{"compound": "Sn2Pb3Se2Te3", "space_group": "R3m", "method": "TASK", "calculated direct band gap [eV]": 1.026}